First-principles data

When AuCs3Ge4 (Pmmn) is calculated with DFT-r2SCAN, the 4p-projected electron count per Ge site in the occupied bands is 2.9 and the band center ε_4p − E_VBM of occupied Ge states is -1.91 eV.

When LiNaS3Th (P21/m) is calculated with r2SCAN shifted to the HSE06 gap, the 589 nm refractive index along an indicatrix axis inclined at 37° to a is 2.26, the 589 nm refractive index for polarization 38° off the c-axis is 2.38 and the refractive index nb at 589 nm is 2.40.

We ran r2SCAN+rVV10 on C5H9N2O8Sm (C2221) (remark: 4f levels left out) and found that its energy above hull (E_hull) is 131 meV atom⁻¹ and its ρ is 2.35 g/cm3.

We ran rev-vdW-DF2 on P (Pa-3) (at 6 GPa) (remark: doubtful) and found that its DOS within ~0.4 eV of EF is 0.359 states/eV per atom.

When LiBa2GaSe4 (P21/m) is calculated with r2SCAN+rVV10, the electron effective mass at 2° from the c axis is 0.36 m₀, the CB effective mass me* at 2° from the a* direction is 0.44 m₀ and the conduction-band effective mass along b is 0.67 m₀.

When AlHfZr (P63/mmc) is calculated with DFT-r2SCAN, the dNN(Hf–Al) is 2.80 Å and the nearest-neighbour Zr–Zr distance is 2.96 Å.

When a hexagonal hafnium(10-11)/orthorhombic Sr3As4(110) junction is calculated with r2SCAN+rVV10, the shortest interfacial contact distance is 2.56 Å and the interface dipole potential is 0.736 eV.

We ran r2SCAN+U on B2Mg3MnO8 (C2/m) and found that its magnetization is 0.27 T.

When Ba2BiO6V (Cmc21) is calculated with DFT-r2SCAN (remark: signs depend on the cell's orientation), the Pockels coefficient r13 is 2.17 pm/V, the Pockels coefficient r42 is 1.83 pm/V, the Pockels coefficient r23 is 1.45 pm/V, the Pockels coefficient r51 is 1.18 pm/V and the Pockels coefficient r33 is 0.04 pm/V.

When 3R-LiTiS2 (R-3m) is calculated with DFT-r2SCAN, the mean Bader basin volume V_Bader of Li is 3.5 Å3, the mean Bader basin volume V_Bader of Ti is 9.5 Å3 and the mean Bader basin volume V_Bader of S is 26.0 Å3.

When S4Sn3 (R-3m) is calculated with r2SCAN+rVV10, the hyperbolic bandwidth is 0.00 eV and the interband ε2 averaged over 800–2500 nm is 20.

When UNI (P4/nmm) is calculated with r2SCAN+rVV10, the N(EF) including spin-orbit coupling is 0.37 per eV per atom.

When PPdS (Pbcn) is calculated with r2SCAN+rVV10, the G-modulus is 33 GPa and the Young's modulus of elasticity is 85 GPa.

When La substituting for Hf adjacent to Si substituting for Hf in HfO4Zr (Pc) (an ordered alloy) is calculated with DFT-HSE06 (remark: the host may rearrange around La_Hf–Si_Hf(+2); the host may rearrange around La_Hf(+2)), the binding energy (Fermi level at the host's own trapped hole's level, energy cost of separating the pair) is 0.35 eV.

We ran r2SCAN+rVV10 on Ge6MnSe8 (R-3) and found that its 300 K effective density of valence-band states NV is 1.5e+19 per cm³, its energy separation to the next valence band of the same spin is 0.50 eV and its energy separation between the spin-up and spin-down valence-band maxima is 0.09 eV.

We ran DFT-r2SCAN on B6Ge2O16Sr3 (P-1) (at 300 K) and found that its κL along a in a single 100 nm grain is 2.9 W/m-K, its phonon thermal conductivity in the b direction inside one 100 nm grain is 1.9 W/m-K and its c-axis κph within one 100 nm crystallite is 3.1 W/m-K.